With GGA-PBEsol, we obtain for a neutral vanadium vacancy (Vac(V)) in KAg2VO4 (I-42m, No. 121) (simulation box of 32 atoms) a total spin magnetic moment of the cell of 3 Bohr magnetons and a maximum spin magnetic moment on a single atom of 0.458 Bohr magnetons. Calculations on PtAl2Br4Cl4 (C2/m) with r2SCAN+rVV10 shifted to the HSE06 gap yield a photon energy hν at the 1 per micron onset of direct absorption of 3.54 eV, a calculated absorption onset relative to the band gap of 0.24 eV, a photon energy hν at the 10 per micron onset of direct absorption of 4.70 eV, an α_dir(589 nm) of 0.00 per μm and an ideal solar cell efficiency for a 0.5 μm thick absorber with direct absorption only of 0.9 %.